DFT results

crystal	space group	functional	result
CoPtSi4	P4/mmm	LAK	cell volume V (Z = 1) 85.43 Å³; volume per atom 14.24 Å³
Cs3Cd2Cl7	I4/mmm	PBE	unit cell volume 794.9 Å³; number of atoms in the cell 24
TlInSiF6	Fm-3m	r²SCAN+rVV10	volume of the unit cell 4651 Å³; number of atoms in the cell 288; volume per atom 16.15 Å³
LiHg2TlTe4	I-42m	PBEsol	volume of the conventional unit cell 542.9 Å³; number of formula units Z 2
CoIn2SnBi	P3m1	HSE06	conventional cell volume 121.8 Å³; number of formula units Z 1
NiHf(BO3)2	R-3	r²SCANh	volume of the conventional unit cell (hexagonal axes, Z = 3) 287.7 Å³
TeS2	R-3m	LDA	unit cell volume (hexagonal axes, 9 atoms) 211.2 Å³
U	Im-3m	PBEsol	volume of the unit cell (2 atoms) 38.32 Å³
BAsSe3	C2/m	r²SCAN+rVV10	volume of the unit cell (20 atoms) 443.8 Å³; volume per atom 22.19 Å³
Pt3CoSi4	Cmc21	PET-OMat-S (machine-learned potential)	conventional cell volume (32 atoms) 462.1 Å³
LaInOTe	R3m	MACE-MPA-0 (machine-learned potential)	cell volume (hexagonal axes) 324.5 Å³; number of formula units Z 3
Cd3Zn	Pm-3m	PW91	cell volume V 84.49 Å³; number of formula units Z 1